First-principles data

Calculations on SnCuSbS4 (Imma) with r²SCAN yield a Drude plasma energy ħΩ_p of 1.33 eV, a r.m.s. Fermi speed of 2.65 ×10⁵ m/s, a ρ0λ product of 83.3 ×10⁻¹⁶ Ω m², a minimum plasma frequency of 1.27 eV, a maximum plasma frequency of 1.36 eV and a product of resistivity and electron mean free path along the most favourable axis of 78.0 ×10⁻¹⁶ Ω m². With r²SCAN, we obtain for Co5Ni4 (I4/mmm) a Drude plasma energy ħΩ_p of 6.34 eV, a r.m.s. Fermi speed of 4.38 ×10⁵ m/s, a ρ0λ product of 8.00 ×10⁻¹⁶ Ω m², a minimum plasma frequency of 6.25 eV, a maximum plasma frequency of 6.39 eV and a product of resistivity and electron mean free path along the most favourable axis of 7.36 ×10⁻¹⁶ Ω m². Calculations on Ga9Cu11 (C2/m) with r²SCAN yield a Drude plasma energy ħΩ_p of 6.42 eV, a r.m.s. Fermi speed of 9.76 ×10⁵ m/s, a ρ0λ product of 12.1 ×10⁻¹⁶ Ω m², a minimum plasma frequency of 5.60 eV, a maximum plasma frequency of 7.22 eV and a product of resistivity and electron mean free path along the most favourable axis of 9.78 ×10⁻¹⁶ Ω m². With r²SCAN, we obtain for Ag2ScLa2 (P4/mbm) a Drude plasma energy ħΩ_p of 2.37 eV, a r.m.s. Fermi speed of 2.28 ×10⁵ m/s, a ρ0λ product of 21.5 ×10⁻¹⁶ Ω m², a minimum plasma frequency of 2.18 eV, a maximum plasma frequency of 2.71 eV and a product of resistivity and electron mean free path along the most favourable axis of 15.8 ×10⁻¹⁶ Ω m². Calculations on TlZnNd (P6_3/mmc) with r²SCAN yield a Drude plasma energy ħΩ_p of 3.12 eV, a r.m.s. Fermi speed of 4.49 ×10⁵ m/s, a ρ0λ product of 28.5 ×10⁻¹⁶ Ω m², a minimum plasma frequency of 1.95 eV, a maximum plasma frequency of 3.57 eV and a product of resistivity and electron mean free path along the most favourable axis of 23.3 ×10⁻¹⁶ Ω m². With r²SCAN, we obtain for Sc5ZrRu4 (P4/mmm) a Drude plasma energy ħΩ_p of 4.81 eV, a r.m.s. Fermi speed of 4.83 ×10⁵ m/s, a ρ0λ product of 11.2 ×10⁻¹⁶ Ω m², a minimum plasma frequency of 3.44 eV, a maximum plasma frequency of 5.36 eV and a product of resistivity and electron mean free path along the most favourable axis of 9.42 ×10⁻¹⁶ Ω m². Calculations on Ga2Nb3 (P4/mbm) with r²SCAN yield a Drude plasma energy ħΩ_p of 3.71 eV, a r.m.s. Fermi speed of 4.90 ×10⁵ m/s, a ρ0λ product of 18.2 ×10⁻¹⁶ Ω m², a minimum plasma frequency of 3.12 eV, a maximum plasma frequency of 4.68 eV and a product of resistivity and electron mean free path along the most favourable axis of 11.6 ×10⁻¹⁶ Ω m². Calculations on TiTaCrRu (P4mm) with r²SCAN yield a Drude plasma energy ħΩ_p of 4.83 eV, a r.m.s. Fermi speed of 5.27 ×10⁵ m/s, a ρ0λ product of 11.8 ×10⁻¹⁶ Ω m², a minimum plasma frequency of 4.27 eV, a maximum plasma frequency of 5.09 eV and a product of resistivity and electron mean free path along the most favourable axis of 10.8 ×10⁻¹⁶ Ω m². With r²SCAN, we obtain for AgSr3O4 (P4/mmm) a Drude plasma energy ħΩ_p of 2.05 eV, a r.m.s. Fermi speed of 5.01 ×10⁵ m/s, a ρ0λ product of 59.9 ×10⁻¹⁶ Ω m², a minimum plasma frequency of 0.05 eV, a maximum plasma frequency of 2.51 eV and a product of resistivity and electron mean free path along the most favourable axis of 40.0 ×10⁻¹⁶ Ω m². Calculations on GaPdMg2 (P2_1/m) with r²SCAN yield a Drude plasma energy ħΩ_p of 5.74 eV, a r.m.s. Fermi speed of 8.73 ×10⁵ m/s, a ρ0λ product of 13.8 ×10⁻¹⁶ Ω m², a minimum plasma frequency of 4.88 eV, a maximum plasma frequency of 6.90 eV and a product of resistivity and electron mean free path along the most favourable axis of 9.73 ×10⁻¹⁶ Ω m². With r²SCAN, we obtain for Ga2Cu3Sr2 (C2/m) a Drude plasma energy ħΩ_p of 3.92 eV, a r.m.s. Fermi speed of 5.00 ×10⁵ m/s, a ρ0λ product of 18.6 ×10⁻¹⁶ Ω m², a minimum plasma frequency of 2.35 eV, a maximum plasma frequency of 5.43 eV and a product of resistivity and electron mean free path along the most favourable axis of 11.0 ×10⁻¹⁶ Ω m². Calculations on Ru4ZrHf5 (P4/mmm) with r²SCAN yield a Drude plasma energy ħΩ_p of 3.48 eV, a r.m.s. Fermi speed of 4.80 ×10⁵ m/s, a ρ0λ product of 21.5 ×10⁻¹⁶ Ω m², a minimum plasma frequency of 2.36 eV, a maximum plasma frequency of 3.92 eV and a product of resistivity and electron mean free path along the most favourable axis of 17.1 ×10⁻¹⁶ Ω m². With r²SCAN, we obtain for Fe2TaTi (P4/mmm) a Drude plasma energy ħΩ_p of 4.74 eV, a r.m.s. Fermi speed of 4.76 ×10⁵ m/s, a ρ0λ product of 10.8 ×10⁻¹⁶ Ω m², a minimum plasma frequency of 4.73 eV, a maximum plasma frequency of 4.76 eV and a product of resistivity and electron mean free path along the most favourable axis of 10.6 ×10⁻¹⁶ Ω m². With r²SCAN, we obtain for Ga2NiTi3C (Fd-3m) a Drude plasma energy ħΩ_p of 1.78 eV, a r.m.s. Fermi speed of 1.40 ×10⁵ m/s and a ρ0λ product of 23.5 ×10⁻¹⁶ Ω m². With r2SCAN+rVV10, we obtain for In2USnTe4 (P2/m) a Drude plasma energy ħΩ_p of 1.99 eV, a r.m.s. Fermi speed of 3.35 ×10⁵ m/s, a ρ0λ product of 44.6 ×10⁻¹⁶ Ω m², a minimum plasma frequency of 1.41 eV, a maximum plasma frequency of 2.48 eV and a product of resistivity and electron mean free path along the most favourable axis of 33.5 ×10⁻¹⁶ Ω m². With r²SCAN, we obtain for AuIrCa2 (P4/mmm) a Drude plasma energy ħΩ_p of 4.54 eV, a r.m.s. Fermi speed of 8.23 ×10⁵ m/s, a ρ0λ product of 20.6 ×10⁻¹⁶ Ω m², a minimum plasma frequency of 4.50 eV, a maximum plasma frequency of 4.56 eV and a product of resistivity and electron mean free path along the most favourable axis of 20.0 ×10⁻¹⁶ Ω m².